First-principles data

Compound; Symmetry; Functional; Result
Sc4AgAu5; P4/mmm; r2SCAN; unit cell volume (Z = 1) 189.4 Å³
TiV5Cr2; I4/mmm; HSE06; "unit cell volume 206.2 Å³; number of formula units Z 2; volume per atom 12.89 Å³"
HfZrC2; P4/mmm; PBEsol; "unit cell volume 49.98 Å³; number of formula units Z 1"
FeRu3Al2; P-3m1; r2SCAN; "unit cell volume 78.72 Å³; number of formula units Z 1"